Simulation summary

Within r²SCAN+SOC, BaS3Zr (Cc) is found to have a SOC-induced valence-band spin splitting of 9 meV, a valence-band spin-splitting coefficient α of 0.40 eV Å, a SOC-induced conduction-band spin splitting of 0.00 meV and a spin-splitting parameter α of the conduction band of 0.09 eV Å.
Within r²SCAN+SOC, K2Cd2TeSe2 (C2/m) is found to have a SOC-induced valence-band spin splitting of 0.00 meV, a valence-band spin-splitting coefficient α of 0.00 eV Å, a SOC-induced conduction-band spin splitting of 0.00 meV and a spin-splitting parameter α of the conduction band of 0.00 eV Å.
Ca3InP3 (Pnma) was studied in r²SCAN+SOC, where its SOC-induced valence-band spin splitting equals 0.00 meV, its valence-band spin-splitting coefficient α equals 0.00 eV Å, its SOC-induced conduction-band spin splitting equals 0.00 meV and its spin-splitting parameter α of the conduction band equals 0.00 eV Å.
Br4Fr2Yb (I4/mmm) was studied in r²SCAN+SOC, where its SOC-induced valence-band spin splitting equals 0.00 meV, its valence-band spin-splitting coefficient α equals 0.00 eV Å, its SOC-induced conduction-band spin splitting equals 0.00 meV and its spin-splitting parameter α of the conduction band equals 0.00 eV Å.
B2O6Sr3 (C2/m) was studied in r²SCAN+SOC, where its SOC-induced valence-band spin splitting equals 0.00 meV, its valence-band spin-splitting coefficient α equals 0.00 eV Å, its SOC-induced conduction-band spin splitting equals 0.00 meV and its spin-splitting parameter α of the conduction band equals 0.00 eV Å.
Within r²SCAN+SOC, C7H6HgI2N2 (P2_1/c) is found to have a SOC-induced valence-band spin splitting of 0.00 meV, a valence-band spin-splitting coefficient α of 0.00 eV Å, a SOC-induced conduction-band spin splitting of 0.00 meV and a spin-splitting parameter α of the conduction band of 0.00 eV Å.
Within r²SCAN+SOC, AlClO3Sr2 (P4/nmm) is found to have a SOC-induced valence-band spin splitting of 0.00 meV, a valence-band spin-splitting coefficient α of 0.00 eV Å, a SOC-induced conduction-band spin splitting of 0.00 meV and a spin-splitting parameter α of the conduction band of 0.00 eV Å.
Within r²SCAN+SOC, AgO8P3 (C2/m) is found to have a SOC-induced valence-band spin splitting of 0.00 meV, a valence-band spin-splitting coefficient α of 0.00 eV Å, a SOC-induced conduction-band spin splitting of 0.00 meV and a spin-splitting parameter α of the conduction band of 0.00 eV Å.
Na2ScInSi4O12 (C2) was studied in r²SCAN+SOC, where its SOC-induced valence-band spin splitting equals 8 meV and its SOC-induced conduction-band spin splitting equals 0.00 meV.
Within r²SCAN+SOC, C5H7N9 (Pc) is found to have a SOC-induced valence-band spin splitting of 1 meV and a SOC-induced conduction-band spin splitting of 0.00 meV.
Sr2Hf3S8 (C2/m) was studied in r²SCAN+SOC, where its SOC-induced valence-band spin splitting equals 0.00 meV, its valence-band spin-splitting coefficient α equals 0.00 eV Å, its SOC-induced conduction-band spin splitting equals 0.00 meV and its spin-splitting parameter α of the conduction band equals 0.00 eV Å.
Within r²SCAN+SOC, Ga3O12Sc2Y3 (Ia-3d) is found to have a SOC-induced valence-band spin splitting of 0.00 meV, a valence-band spin-splitting coefficient α of 0.00 eV Å, a SOC-induced conduction-band spin splitting of 0.00 meV and a spin-splitting parameter α of the conduction band of 0.00 eV Å.
Within r²SCAN+SOC, C10H11NO3S (P-1) is found to have a SOC-induced valence-band spin splitting of 0.00 meV, a valence-band spin-splitting coefficient α of 0.00 eV Å, a SOC-induced conduction-band spin splitting of 0.00 meV and a spin-splitting parameter α of the conduction band of 0.00 eV Å.
Within r²SCAN+SOC, I4LaNa (P2/m) is found to have a SOC-induced valence-band spin splitting of 0.00 meV, a valence-band spin-splitting coefficient α of 0.00 eV Å, a SOC-induced conduction-band spin splitting of 0.00 meV and a spin-splitting parameter α of the conduction band of 0.00 eV Å.
GeO4Sr2 (Pnma) was studied in r²SCAN+SOC, where its SOC-induced valence-band spin splitting equals 0.00 meV, its valence-band spin-splitting coefficient α equals 0.00 eV Å, its SOC-induced conduction-band spin splitting equals 0.00 meV and its spin-splitting parameter α of the conduction band equals 0.00 eV Å.
Cl6Hg3SnTe2 (C2/m) was studied in r²SCAN+SOC, where its SOC-induced valence-band spin splitting equals 0.00 meV, its valence-band spin-splitting coefficient α equals 0.00 eV Å, its SOC-induced conduction-band spin splitting equals 0.00 meV and its spin-splitting parameter α of the conduction band equals 0.00 eV Å.
Within r²SCAN+SOC, H12Ir2Ra3 (P-3m1) is found to have a SOC-induced valence-band spin splitting of 0.00 meV, a valence-band spin-splitting coefficient α of 0.00 eV Å, a SOC-induced conduction-band spin splitting of 0.00 meV and a spin-splitting parameter α of the conduction band of 0.00 eV Å.
C14H12O5S (P-1) was studied in r²SCAN+SOC, where its SOC-induced valence-band spin splitting equals 0.00 meV, its valence-band spin-splitting coefficient α equals 0.00 eV Å, its SOC-induced conduction-band spin splitting equals 0.00 meV and its spin-splitting parameter α of the conduction band equals 0.00 eV Å.
Within r²SCAN+SOC, Cs2I6MgPb (Fm-3m) is found to have a SOC-induced valence-band spin splitting of 0.00 meV, a valence-band spin-splitting coefficient α of 0.00 eV Å, a SOC-induced conduction-band spin splitting of 0.00 meV and a spin-splitting parameter α of the conduction band of 0.00 eV Å.
La2N4W (Fddd) was studied in r²SCAN+SOC, where its SOC-induced valence-band spin splitting equals 0.00 meV, its valence-band spin-splitting coefficient α equals 0.00 eV Å, its SOC-induced conduction-band spin splitting equals 0.00 meV and its spin-splitting parameter α of the conduction band equals 0.00 eV Å.
C8H11N3O4 (P2_1) was studied in r²SCAN+SOC, where its SOC-induced valence-band spin splitting equals 0.00 meV and its SOC-induced conduction-band spin splitting equals 0.00 meV.
Within r²SCAN+SOC, Br6Na2Zr (R-3) is found to have a SOC-induced valence-band spin splitting of 0.00 meV, a valence-band spin-splitting coefficient α of 0.00 eV Å, a SOC-induced conduction-band spin splitting of 0.00 meV and a spin-splitting parameter α of the conduction band of 0.00 eV Å.
As4H3KO12 (P1) was studied in r²SCAN+SOC, where its SOC-induced valence-band spin splitting equals 0.00 meV and its SOC-induced conduction-band spin splitting equals 0.00 meV.
Within r²SCAN+SOC, Sn2IF3 (C2221) is found to have a SOC-induced valence-band spin splitting of 0.00 meV, a SOC-induced conduction-band spin splitting of 0.00 meV and a spin-splitting parameter α of the conduction band of 0.10 eV Å.
Within r²SCAN+SOC, Mg(AsF6)2 (P-1) is found to have a SOC-induced valence-band spin splitting of 0.00 meV, a valence-band spin-splitting coefficient α of 0.00 eV Å, a SOC-induced conduction-band spin splitting of 0.00 meV and a spin-splitting parameter α of the conduction band of 0.00 eV Å.
Br4I2Rb2Se (I4/m) was studied in r²SCAN+SOC, where its SOC-induced valence-band spin splitting equals 0.00 meV, its valence-band spin-splitting coefficient α equals 0.00 eV Å, its SOC-induced conduction-band spin splitting equals 0.00 meV and its spin-splitting parameter α of the conduction band equals 0.00 eV Å.
Within r²SCAN+SOC, F6InNb (R-3m) is found to have a SOC-induced valence-band spin splitting of 0.00 meV, a valence-band spin-splitting coefficient α of 0.00 eV Å, a conduction-band split-off energy of 0.13 eV, a SOC-induced conduction-band spin splitting of 0.00 meV and a spin-splitting parameter α of the conduction band of 0.00 eV Å.
Within r²SCAN+SOC, Bi2Ca2Mg (Cmc2_1) is found to have a SOC-induced valence-band spin splitting of 18 meV, a valence-band spin-splitting coefficient α of 0.82 eV Å, a SOC-induced conduction-band spin splitting of 0.00 meV and a spin-splitting parameter α of the conduction band of 0.18 eV Å.
AlO6Y3 (Cmc2_1) was studied in r²SCAN+SOC, where its SOC-induced valence-band spin splitting equals 1 meV and its SOC-induced conduction-band spin splitting equals 0.00 meV.
O4RhSb (I4_1md) was studied in r²SCAN+SOC, where its SOC-induced valence-band spin splitting equals 0.00 meV, its SOC-induced conduction-band spin splitting equals 0.00 meV and its spin-splitting parameter α of the conduction band equals 0.07 eV Å.
CdF4K2 (Pbam) was studied in r²SCAN+SOC, where its SOC-induced valence-band spin splitting equals 0.00 meV, its valence-band spin-splitting coefficient α equals 0.00 eV Å, its SOC-induced conduction-band spin splitting equals 0.00 meV and its spin-splitting parameter α of the conduction band equals 0.00 eV Å.
Mg2S4Zr (P4_122) was studied in r²SCAN+SOC, where its SOC-induced valence-band spin splitting equals 0.00 meV and its SOC-induced conduction-band spin splitting equals 0.00 meV.